formula, space group, functional, V/N [Å3/atom]
ZrMoN, No. 31, HSE06 hybrid DFT, 14